{"formula": "Gd1 Ge2 Ni1 Sn4", "sg": "R-3m", "xc": "MACE-MPA-0 (machine-learned potential)", "lowest q = 0 optical phonon frequency ν_opt (minus sign if imaginary) [cm^-1]": 50.22}
{"formula": "InGaB2As4", "sg": "Amm2", "case": "on the lattice of InGaB2P4", "xc": "DFT (PBEsol)", "lowest q = 0 optical phonon frequency ν_opt (minus sign if imaginary) [cm^-1]": -34.24}
{"formula": "C1 La1 Re2 Si2 Y1", "sg": "Cm", "xc": "PET-OMat-S (machine-learned potential)", "lowest q = 0 optical phonon frequency ν_opt (minus sign if imaginary) [cm^-1]": 111.4}
{"formula": "BaNbNO2", "sg": "P4mm", "xc": "DFT (PBEsol)", "lowest q = 0 optical phonon frequency ν_opt (minus sign if imaginary) [cm^-1]": 133.4, "directionally averaged lattice thermal conductivity κL at 300 K [W/m·K]": 8.506, "lattice thermal conductivity perpendicular to the c axis at 300 K [W/m·K]": 9.773, "κL along the c axis at 300 K [W/m·K]": 5.972, "κl,avg (300 K, no isotope scattering) [W/m·K]": 8.534}